Simulation summary

AgTlS2 (Amm2) by PET-OMat-S (machine-learned potential) → cell volume 852.7 Å³, number of atoms in the cell 32, volume per atom 26.65 Å³
intermetallic Fe₁₂Rh₁₆Ga₃ (Fm3̄m, No. 225) by r2SCAN meta-GGA → cell volume 1694 Å³, number of atoms in the cell 124
Cr2N (P-31m) by vdW-DF3-opt2 → cell volume (Z = 3) 85.41 Å³, volume per atom 9.490 Å³
HfZrRh2Cu2Zn2 (C222) by DFT (PBEsol) → cell volume 236.3 Å³, number of formula units Z 2
β-GaAlO₃ by PET-MAD-S 1.6 (machine-learned potential) → cell volume (20 atoms) 197.0 Å³, volume per atom 9.850 Å³
Mg₃ZnTe₄ (magnesium zinc telluride) (P4̄3m, No. 215) by SevenNet-l3i5 (machine-learned potential) → cell volume 267.0 Å³, number of formula units Z 1
D022 NbAl₃ (I4/mmm, No. 139) by revTPSS → cell volume 125.6 Å³, number of formula units Z 2
VS (vanadium sulfide) (P6₃/mmc, No. 194) by DFT (PBE) → cell volume 106.1 Å³, number of formula units Z 4
ordered CaPdAl₂Si₀.₅Ge₀.₅ (Amm2, No. 38) by rMS-RPBEl → cell volume (20 atoms) 382.3 Å³
Ca2Cu3AlGe4 (P-4m2) by r2SCAN meta-GGA → cell volume 176.4 Å³, number of formula units Z 1, volume per atom 17.64 Å³
LaCuSe₂ (lanthanum copper selenide) (P2₁/c, No. 14) by r2SCAN meta-GGA → cell volume 373.9 Å³, number of formula units Z 4, volume per atom 23.37 Å³
intermetallic Nb₂WMo (Fm3̄m, No. 225) by r2SCAN meta-GGA → cell volume 268.2 Å³, number of formula units Z 4